Simulation summary

DFT (r2SCAN) gives LaZnAl6 [P4/mmm] a unit cell volume of 160.5 Å³, a number of atoms in the cell of 8 and a volume per atom of 20.06 Å³.

DFT (r2SCAN) predicts that Co3Pd [I4/mmm] has a unit-cell volume (8 atoms) of 96.14 Å³.

SevenNet-l3i5 (machine-learned potential) gives Sn2TiTaO6 [Pmm2] a unit cell volume of 133.2 Å³ and a number of atoms in the cell of 10.

DFT (r2SCAN) predicts that AlPu3S6 [Cmc2_1] has a volume of the unit cell of 969.6 Å³ and a number of formula units Z of 4.